Simulation summary

At the r2SCAN meta-GGA level, trigonal LaRhSbO6 (P312) shows a magnetisation of 0.094 T.

At the r2SCAN meta-GGA level, orthorhombic CaCu5Al2 (Immm) shows a quadrupole coupling size (Al) of 8.18 MHz and a highest NQR line (Al) of 2.37 MHz.

According to HSE06 + SOC, the indium phosphide/GaAsSb (Sb fraction 0.625) heterojunction, pseudomorphic on InP(001) has an electron barrier from the first layer into the second of 0.201 eV, a hole barrier from the first layer into the second of -0.937 eV, a computed first layer's gap of 1.384 eV and a computed second layer's gap of 0.648 eV.

At the r2SCAN meta-GGA level, monoclinic SrPt2S4 (P21/m) shows an electronic permittivity of 8.57, an ionic permittivity of 16.8, a refractive index of 2.93, a birefringence of 0.457, a reflectance below the gap of 0.241 and an electronic polarisability of 25.8 Å³ per formula unit.

According to r2SCAN+rVV10, monoclinic ScCrW4 (Cm) has a density of states within about 0.4 eV of the Fermi level of 0.705 states/eV per atom and an energy of mixing from ScCr5 and ScW5 in the C2/m structure of 2.359 meV/atom.

At the r2SCAN meta-GGA level, Si0.55Ge0.27Mg0.18O1.82 glass (remark: a learned potential made the glass) shows a static dielectric constant of 5.836.

According to r2SCAN meta-GGA, monoclinic CdSnGeZnO4 (Pm) has a volume of 15 Å³ per atom.

At the r2SCAN meta-GGA level, monoclinic PdGa2O3 (Cm) shows a volume of 11 Å³ per atom.

At the r2SCAN meta-GGA level, tetragonal BaMg2IrGe (P4/mmm) shows a magnetisation of 0.045 T and a spin polarisation at Fermi level of 2 %.

According to r2SCAN+rVV10, a (1 0 2) slab of orthorhombic BaHfSe3 (Pnma) has a surface energy of 0.6 J/m².

According to r2SCAN meta-GGA, cubic AgZnMn4Se8 (F-43m) has a states at the Fermi level per eV per atom of its element (Ag 4d) of 0.10, a states at the Fermi level per eV per atom of its element (Zn 3d) of 0.007, a states at the Fermi level per eV per atom of its element (Mn 3d) of 0.27 and a states at the Fermi level per eV per atom of its element (Se 4p) of 0.36.

At the PET-OMat-S (machine-learned potential) level, CaPdNiP2 (I-4m2) (+2.4% uniaxial strain along [001]) shows an energy relative to the unstrained cell of 3.930 meV/atom and a uniaxial stress, positive in tension of 3.298 GPa.

In experiments on MgFe2O4 (spinel, Fd-3m), the ordered moment is 2.48 μB (for Fe, Fe3+ on octahedral B site, 14 mol% Mg on A sites, neutron diffraction). At the r2SCAN+U level, orthorhombic MgFe2O4 (Cmcm) shows a largest spin moment within a sphere of 3.91 μB and a best other order less best altermagnet of -69 meV per magnetic atom.

At the r2SCAN+rVV10 shifted to the HSE06 gap level, trigonal RaCa2As2 (P-3m1) shows a computed onset above band gap of 0.07 eV, an onset of direct absorption at 10 per μm of 2.66 eV, a direct absorption at 589 nm of 0.00 per μm and an efficiency of an ideal solar cell 0.5 μm thick by direct absorption of 17.9 %.

According to r2SCAN meta-GGA, tetragonal SrPt4Si4 (I4/m) has a mean Bader charge (Sr) of 1.49 e, a mean Bader charge (Pt) of -1.58 e and a mean Bader charge (Si) of 1.21 e.

At the HSE06 hybrid DFT level, a N_{Si} center in α-Si3N4 (P31c) (site 6c at 0.08 0.51 0) (remark: further charges may be stable) shows a zero phonon line (electron capture at charge 0) of 3.23 eV, a relaxation energy (electron capture at charge 0) of 0.51 eV, a mean phonon energy (electron capture at charge 0) of 127 meV, a classical barrier to nonradiative capture (electron capture at charge 0) of 3.64 eV, an emission peak if radiative (electron capture at charge 0) of 2.72 eV and an emission width at 300 K (electron capture at charge 0) of 0.60 eV.

At the r2SCAN meta-GGA level, rhombohedral Fe3Ge2 (R-3m) shows a bulk modulus of 123 GPa.

According to DFT (PBEsol), tetragonal VWSn (I4/mmm) has a volume of 18 Å³ per atom.

At the r2SCAN meta-GGA level, T-La2CuO4 (I4/mmm) shows a field gradient Vzz (La) of -18.3 ×10²¹ V/m², a field gradient's asymmetry (La) of 0.00, a quadrupole coupling size (La) of 91.3 MHz, a highest NQR line (La) of 19.6 MHz, a field gradient Vzz (Cu) of -8.97 ×10²¹ V/m² and a field gradient's asymmetry (Cu) of 0.00.

According to r2SCAN meta-GGA, rhombohedral Sc2AgAu4Al (R-3m) has an interband ε2 (3 eV) of 8.4 and an interband ε2 (5 eV) of 8.5.

According to r2SCAN meta-GGA, orthorhombic Sc3Zr2In (Pmc21) (remark: metallic, and in good metals electrons carry most of the heat) has a bulk over shear modulus of 1.90, a longitudinal sound speed of 4.98 km/s, a transverse sound speed of 2.77 km/s, a mean sound speed of 3.08 km/s, a Debye temperature of 321 K and a minimum lattice thermal conductivity of 0.71 W/(m K).

According to r2SCAN+rVV10, rhombohedral Rb3CrNp3Se8 (R-3m) has a plasma frequency of 0.96 eV, a rms Fermi velocity of 2.50 ×10⁵ m/s, a resistivity times mean free path of 137 ×10⁻¹⁶ Ω m², a lowest plasma frequency of 0.05 eV, a highest plasma frequency of 1.17 eV and a resistivity times mean free path along best axis of 91.1 ×10⁻¹⁶ Ω m².

At the r2SCAN with HSE06 band edges level, Al on C's site in Sc4C3 (I-43d) (in the growth that favours it most) shows a formation energy with Fermi level in mid gap of 4.16 eV.

According to DFT (PBEsol), orthorhombic Ca2La2IrRu3Sn4 (Fmm2) has a formation energy of -0.5 eV per atom.

According to r2SCAN+rVV10, the interface between tungsten (110) and gallium phosphate (01−12) (remark: this method failed a lab check: a work of adhesion's change between two substrates) has a work of separation of 1.82 J/m², a work of adhesion (at most twice the metal's surface energy) of 1.82 J/m² and a contact angle of 122 degrees.

At the r2SCAN+rVV10 level, In0.65Ge0.22Zn0.13O1.545 glass (remark: a learned potential made the glass) shows a harmonic heat capacity (500 K) of 0.461 J/(g K) and a harmonic heat capacity (600 K) of 0.476 J/(g K).

At the r2SCAN+rVV10 level, monoclinic C7H16ClNO4 (P21) shows an elastic constant (C44) of 7.8 GPa, an elastic constant (C55) of 13.4 GPa, an elastic constant (C66) of 9.1 GPa, an elastic constant (C15) of 10.2 GPa, an elastic constant (C25) of 2.3 GPa and an elastic constant (C35) of 3.1 GPa.

According to r2SCAN meta-GGA, the (P_{Se} + v_{W}) complex in 2H-WSe2 (remark: P_Se–v_W(+1) can rearrange into a lower defect; P_Se–v_W(0) can rearrange into a lower defect; P_Se–v_W can rearrange into a lower defect) has a transition level above valence band (+1/0) of -0.11 eV.

According to r2SCAN+rVV10, trigonal Co2IrBi (P-3) has a volume of 16 Å³ per atom.

According to r2SCAN + SOC, electron carriers in stannite Cu2MgSnS4 (remark: The undoped crystal's own electrons and holes change the coefficient by 10 μV/K or more up to 10¹⁸ per cm³ at 900 K, and the second set's often at heavier doping and lower temperature too. Those values hang on the gap, and on giving electrons and holes the same relaxation time. r2SCAN usually makes a gap too narrow. HSE06 gives these bands a gap of 1.47 eV) has a highest power factor over relaxation time (with a coefficient of at least 100 microvolt per K, 300 K) of 1.6 ×10¹⁰ W/(m K² s), a highest power factor over relaxation time (with a coefficient of at least 100 microvolt per K, 600 K) of 4.3 ×10¹⁰ W/(m K² s) and a highest power factor over relaxation time (with a coefficient of at least 100 microvolt per K, 900 K) of 12 ×10¹⁰ W/(m K² s).

According to r2SCAN+rVV10, iridium (111) on AgScO2 (01-12) has a shortest distance across of 2.10 Å and an interface dipole of 1.32 eV.

According to r2SCAN meta-GGA, tetragonal Ta4AlSi (I422) has a formation energy of -0.4 eV per atom.